Calculated properties

YGaGe [I41md] was studied in DFT (r2SCAN), where its electrons per atom (filled shells, Ge 4s) equals 1.2, its band centre from the Fermi level (filled shells, Ge 4s) equals -10.11 eV, its electrons per atom (filled shells, Ge 4p) equals 3.0 and its band centre from the Fermi level (filled shells, Ge 4p) equals -4.05 eV.

LiZn (100) grown on InGaSb₂ (100) [zincblende (110)] was studied in r2SCAN+rVV10, where its shortest distance across equals 2.48 Å and its interface dipole equals -1.03 eV.

Ti on Hf's site in amorphous HfSiO4 (mean over sites) was studied in hybrid DFT (HSE06) (remark: this method failed its lab check; a learned potential made the glass), where its transition level above valence band (+1/0) equals 0.60 eV, its transition level below conduction band (+1/0) equals 5.34 eV, its transition level above valence band (0/-1) equals 3.81 eV, its transition level below conduction band (0/-1) equals 2.13 eV, its transition level above valence band (-1/-2) equals 5.59 eV and its transition level below conduction band (-1/-2) equals 0.35 eV.

Within DFT (r2SCAN), PdPt2Au8 [C2/m] is found to have an electrons per atom (filled shells, Pd 4d) of 9.5, a band centre from the Fermi level (filled shells, Pd 4d) of -2.14 eV, an electrons per atom (filled shells, Pt 5d) of 9.2, a band centre from the Fermi level (filled shells, Pt 5d) of -2.50 eV, an electrons per atom (filled shells, Au 5d) of 9.7 and a band centre from the Fermi level (filled shells, Au 5d) of -4.21 eV.

Within r2SCAN with HSE06 band edges, Mg replacing La (Mg_La) in perovskite lanthanum yttrium oxide (in the growth limit that most favours this defect) (remark: further charges may be stable) is found to have a formation energy with Fermi level at valence band top (charge +1) of 1.37 eV and a formation energy with Fermi level at valence band top (charge -1) of 3.27 eV.

A native Ge interstitial (Geᵢ) in germanium(IV) nitride (Ge₃N₄) [P31c] (Δμ from equilibrium with the host's decomposition products) was studied in r2SCAN with HSE06 band edges, where its formation energy with Fermi level in mid gap equals 2.18 eV.

Hf₃Zn₃N [Fd-3m] (T/K = 600) was studied in DFT (r2SCAN) (remark: metallic, and in good metals electrons carry most of the heat; the lattice part leaves out scattering by electrons, so may be too high), where its lattice thermal conductivity equals 2.3 W/(m K), its isotopically pure lattice thermal conductivity equals 2.4 W/(m K), its lattice thermal conductivity in 100 nm grains equals 1.9 W/(m K), its lattice thermal diffusivity equals 0.88 mm²/s, its isochoric heat capacity equals 2.66 MJ/(m³ K) and its heat capacity weighted anharmonic linewidth percent of frequency equals 1.8.

CsLuMnO3 [Cmcm] was studied in r2SCAN+U, where its mean electron mass equals 0.53 electron masses.

Within r2SCAN + SOC, p-type conduction in HgAs₂ [P-3m1] (remark: The undoped crystal's own electrons and holes change the coefficient by 10 μV/K or more up to 10¹⁸ per cm³ at 300 K, up to 10¹⁹ at 600 K and up to 10²⁰ at 900 K, and the second set's often at heavier doping and lower temperature too. Those values, of which some even have their sign reversed, hang on the gap, and on giving electrons and holes the same relaxation time. r2SCAN usually makes a gap too narrow. HSE06 gives these bands a gap of 0.26 eV) is found to have a Seebeck coefficient at 600 K (doping 1e+18 per cm³) of -51 μV/K, a Seebeck coefficient at 600 K (doping 1e+19 per cm³) of 91 μV/K, a Seebeck coefficient at 600 K (doping 1e+20 per cm³) of 155 μV/K and a Seebeck coefficient at 600 K (doping 1e+21 per cm³) of 39 μV/K.

Within PET-MAD-S 1.6+D3(BJ) (machine-learned potential), In2Te3 [Cmc21] (+0.5% biaxial strain in the (001) plane) is found to have an energy relative to the unstrained cell of 0.298 meV/atom and a mean in-plane stress, positive in tension of 0.270 GPa.

Sr₂InTeO₆ [P2₁/c] was studied in DFT (r2SCAN), where its states at Fermi level with spin-orbit coupling equals 0.14 per eV per atom.

V₃PtC [Imma] was studied in DFT (r2SCAN), where its unscreened plasma energy of free electrons equals 2.27 eV, its lowest plasmon equals 11.07 eV, its sunlight absorbed by an opaque piece equals 42 %, its daylight through a 10 nm film equals 20 % and its mean interband ε2 from 800 to 2500 nm equals 46.

Within r2SCAN+rVV10, K6WAs4 [P63mc] is found to have an energy of formation of -0.56 eV per atom.

GaSn₃ [Cmcm] was studied in DFT (r2SCAN), where its states at Fermi level with spin-orbit coupling equals 0.41 per eV per atom.

BaNd2PtO5 [P4/mbm] was studied in r2SCAN shifted to the HSE06 gap (remark: 4f levels left out), where its onset of direct absorption at 1 per μm equals 3.95 eV, its theoretical onset above band gap equals 0.18 eV, its onset of direct absorption at 10 per μm equals 4.25 eV, its direct absorption at 589 nm equals 0.00 per μm and its efficiency of an ideal solar cell 0.5 μm thick by direct absorption equals 0.0 %.

Within DFT (r2SCAN), ScCoPdSn [P4/nmm] is found to have an energy of formation of -0.65 eV per atom.

Conduction-band electrons in Li₃Ba₂NbN₄ [C2/c] was studied in r2SCAN + SOC, where its Seebeck coefficient at 300 K (doping 1e+18 per cm³) equals -680 μV/K, its Seebeck coefficient at 300 K (doping 1e+19 per cm³) equals -481 μV/K, its Seebeck coefficient at 300 K (doping 1e+20 per cm³) equals -285 μV/K and its Seebeck coefficient at 300 K (doping 1e+21 per cm³) equals -105 μV/K.

Within DFT (r2SCAN), strontium cerate (SrCeO₃) [Pnma] is found to have a nearest neighbours (Ce–O) of 2.24 Å and a nearest neighbours (Sr–O) of 2.50 Å.

Within HSE06 + SOC, p-type conduction in 3R-molybdenum sulfide selenide [R3m] is found to have a Seebeck coefficient at 900 K (doping 1e+18 per cm³) of 602 μV/K, a Seebeck coefficient at 900 K (doping 1e+19 per cm³) of 408 μV/K, a Seebeck coefficient at 900 K (doping 1e+20 per cm³) of 218 μV/K and a Seebeck coefficient at 900 K (doping 1e+21 per cm³) of 87 μV/K.

Within r2SCAN+rVV10, C17H11N5O2 [P-1] is found to have an electron mass (at 9° from the normal to the ac plane) of 3.0 m_e, an electron mass (at 2° from a) of 5.6 m_e and an electron mass (at 5° from the normal to the ab plane) of 31 m_e.

Within DFT (r2SCAN), Rh₂CuGa [P4/mmm] is found to have an electrons per atom (filled shells, Rh 4d) of 8.4, a band centre from the Fermi level (filled shells, Rh 4d) of -2.46 eV, an electrons per atom (filled shells, Cu 3d) of 9.6, a band centre from the Fermi level (filled shells, Cu 3d) of -2.61 eV, an electrons per atom (filled shells, Ga 4s) of 1.1 and a band centre from the Fermi level (filled shells, Ga 4s) of -7.40 eV.

Within DFT (r2SCAN), Sr2Sn3Ge [Pmm2] is found to have a field gradient Vzz (Ge) of 8.25 ×10²¹ V/m², a field gradient's asymmetry (Ge) of 0.70, a quadrupole coupling size (Ge) of 39.1 MHz and a highest NQR line (Ge) of 6.25 MHz.

Rh₂Te₂IBr [Cm] (T/K = 600) was studied in r2SCAN+rVV10, where its median speed (heat carriers along the best direction) equals 1.6 km/s and its median lifetime (heat carriers along the best direction) equals 8.1 ps.

Within DFT (r2SCAN), Sc2NbRu5B2 [P4/mbm] is found to have a states at the Fermi level per eV per atom of its element (Sc 3d) of 0.37, a states at the Fermi level per eV per atom of its element (Nb 4d) of 0.43, a states at the Fermi level per eV per atom of its element (Ru 4d) of 0.73 and a states at the Fermi level per eV per atom of its element (B 2p) of 0.21.

Ce₂Ag₂O₂TeS [Imma] was studied in r2SCAN+SOC, where its theoretical band gap equals 0.00 eV.

Within DFT (r2SCAN), orthorhombic barium disilicate (T/K = 300) is found to have a lattice thermal conductivity (a) of 1.5 W/(m K), a lattice thermal conductivity (b) of 2.8 W/(m K) and a lattice thermal conductivity (c) of 3.0 W/(m K).

Ca₂Mn₃O₈ [C2/m] (double counting: following, bands: pbesol, kelvin: 600) was studied in PBEsol+DMFT at 600 K, where its magnetic ions' share of the states at the poorer edge of the gap by DMFT, taken as 0 if there is no gap or a wide band sets it equals 58 % and its mean lasting moment of the Mn atoms by DMFT equals 2.96 μB.

Within HSE06, as a correction to r2SCAN+rVV10, Mg₃MoO₆ (11-20) [R3] (remark: from the mean of two faces 0.3 eV apart; a learned potential puts a cut that couldn't be used 0.39 J/m² lower) is found to have a surface ionisation energy by HSE06 of 8.53 eV and a surface electron affinity by HSE06 of 4.67 eV.

Within DFT (r2SCAN), SrAlF6 [Fm-3m] is found to have a lowest optical phonon at the zone centre (negative if imaginary) of 24.39 cm⁻¹.

Mg replacing Si (Mg_Si) in amorphous Si₃N₄ was studied in hybrid DFT (HSE06) (remark: this method failed its lab check in oxides; a learned potential made the glass), where its standard deviation over sites of the transition level above valence band (-1/-2) equals 0.37 eV.

Within HSE06 + SOC, BiCuSCl2 [Cmcm] is found to have a undoped carriers of each sign (600 K) of 1.1e+15 per cm³ and a undoped carriers of each sign (900 K) of 1.3e+17 per cm³.

LaPdSbH [P3m1] was studied in DFT (r2SCAN), where its colour CIELAB (L*) equals 65, its colour CIELAB (a*) equals -4, its colour CIELAB (b*) equals -4 and its colour CIELAB (C*) equals 6.